Calculated properties

Task: estimate the r²SCAN result for Al2CaF8 (C2/c, monoclinic).
Answer: band gap pressure coefficient 65.7 meV/GPa, computed hydrostatic deformation potential of the gap (dE_g/dlnV) -2.09 eV, computed volume deformation potential of the minimum direct band gap -2.29 eV and bulk modulus of elasticity 31.8 GPa

Task: estimate the r²SCAN+rVV10 result for SeS2 (C2).
Answer: band gap pressure coefficient -191 meV/GPa, computed hydrostatic deformation potential of the gap (dE_g/dlnV) 2.34 eV, computed volume deformation potential of the minimum direct band gap 1.47 eV and bulk modulus of elasticity 12.2 GPa

Task: estimate the r²SCAN+rVV10 result for Cl6InMgTl (P-31c, trigonal).
Answer: band gap pressure coefficient -223 meV/GPa, computed hydrostatic deformation potential of the gap (dE_g/dlnV) 4.50 eV, computed volume deformation potential of the minimum direct band gap 4.47 eV and bulk modulus of elasticity 20.2 GPa

Q: What does r²SCAN give for CsMo2O8Pr (Pccm, orthorhombic) (remark: 4f levels left out)?
A: The band gap pressure coefficient is -29.1 meV/GPa, the computed hydrostatic deformation potential of the gap (dE_g/dlnV) is 1.03 eV, the computed volume deformation potential of the minimum direct band gap is 1.03 eV and the bulk modulus of elasticity is 35.6 GPa.

Q: What does r²SCAN give for As2GeO7 (P-1, triclinic)?
A: The band gap pressure coefficient is 81.6 meV/GPa, the computed hydrostatic deformation potential of the gap (dE_g/dlnV) is -5.64 eV, the computed volume deformation potential of the minimum direct band gap is -5.64 eV and the bulk modulus of elasticity is 69.1 GPa.

Q: What does r²SCAN+rVV10 give for C4H5CoN9 (P21/c, monoclinic)?
A: The band gap pressure coefficient is -39.6 meV/GPa, the computed hydrostatic deformation potential of the gap (dE_g/dlnV) is 0.97 eV, the computed volume deformation potential of the minimum direct band gap is 0.94 eV, the d ln M/d ln V is -0.05 and the bulk modulus of elasticity is 24.5 GPa.

Task: estimate the r²SCAN+U result for FeNiO6Te (P42nm, tetragonal).
Answer: band gap pressure coefficient -4.5 meV/GPa, computed hydrostatic deformation potential of the gap (dE_g/dlnV) 0.82 eV, computed volume deformation potential of the minimum direct band gap 1.16 eV, d ln M/d ln V 0.32 and bulk modulus of elasticity 183 GPa

Task: estimate the r²SCAN result for CdZnSi2P4 (I-4).
Answer: band gap pressure coefficient -18.2 meV/GPa, computed hydrostatic deformation potential of the gap (dE_g/dlnV) 1.60 eV, computed volume deformation potential of the minimum direct band gap 1.60 eV and bulk modulus of elasticity 87.7 GPa

Task: estimate the r²SCAN result for Ba2CuZnSb2F14 (C2/c).
Answer: band gap pressure coefficient -93.6 meV/GPa, computed hydrostatic deformation potential of the gap (dE_g/dlnV) 3.11 eV, computed volume deformation potential of the minimum direct band gap 3.11 eV, d ln M/d ln V 0.07 and bulk modulus of elasticity 33.2 GPa

Task: estimate the r²SCAN result for LaP7 (P21/c, monoclinic).
Answer: band gap pressure coefficient -16.8 meV/GPa, computed hydrostatic deformation potential of the gap (dE_g/dlnV) 1.00 eV, computed volume deformation potential of the minimum direct band gap 0.78 eV and bulk modulus of elasticity 59.9 GPa

Task: estimate the r²SCAN result for Cd2Na14O9 (P-3, trigonal).
Answer: band gap pressure coefficient 46.9 meV/GPa, computed hydrostatic deformation potential of the gap (dE_g/dlnV) -2.62 eV, computed volume deformation potential of the minimum direct band gap -2.62 eV and bulk modulus of elasticity 55.9 GPa

Q: What does r²SCAN+U give for BaO17V10 (C2/c, monoclinic)?
A: The band gap pressure coefficient is -13.1 meV/GPa, the computed hydrostatic deformation potential of the gap (dE_g/dlnV) is 2.30 eV, the computed volume deformation potential of the minimum direct band gap is 2.27 eV, the d ln M/d ln V is 0.24 and the bulk modulus of elasticity is 175 GPa.